Calculated properties

Q: What does r2SCAN+rVV10 give for the 193Ir Mössbauer resonance in IrLa4NSe2 (P2/m)?
A: The isomer shift against Ir metal (Ir) is 4.07 mm/s.